First-principles data

* Pm-3m SrZrO3(100)/P4_2/mnm MgF2(100), lattice match 2: r2SCAN+rVV10 interface separation energy 0.949 J/m², minimum distance across the interface d_min 1.98 Å, interfacial dipole energy -2.03 eV
* Fm-3m BaO(100)/Pm-3m Ca3PN(110): r2SCAN+rVV10 interface separation energy 1.02 J/m², minimum distance across the interface d_min 2.22 Å, interfacial dipole energy -0.546 eV
* film of Ir(001) on Si-terminated X1 oxyorthosilicate-structured La2SiO5(010): r2SCAN+rVV10 (remark: this method failed a lab check: a work of adhesion's change between two substrates) work of interfacial separation per unit area 1.16 J/m², metal–substrate work of adhesion W_a (not exceeding 2σ_metal) 1.16 J/m², wetting angle 132 degrees
* film of Au(111) on rock salt-structured NbC(001): r2SCAN+rVV10 work of interfacial separation per unit area 1.70 J/m², metal–substrate work of adhesion W_a (not exceeding 2σ_metal) 1.70 J/m², interfacial separation 2.68 Å